Formula & Symmetry & Method & CIELAB lightness & CIELAB a* & CIE 1976 b* coordinate & C* value in CIELAB color space \\
\hline
Ti5NbIr6 & Immm & r2SCAN & 81 & -1 & 1 & 1 \\
PtRhSe4 & P2/m & r²SCAN+rVV10 & 76 & 0.00 & -4 & 4 \\
TiMoGe & Pmmn & r2SCAN & 78 & 0.00 & 0.00 & 1 \\
MoRh2 & Pnma & r2SCAN & 86 & -1 & 0.00 & 1 \\
CoAs & P63/mmc & r2SCAN & 76 & -1 & 16 & 16 \\
MgHf4S8 & C2/m & r2SCAN & 52 & 1 & -20 & 20 \\
La2NiAuC & P4/mmm & r2SCAN & 79 & -5 & 7 & 8 \\
Ba3Ti2O6 & I4/mmm & r²SCAN+U & 45 & -1 & 1 & 1 \\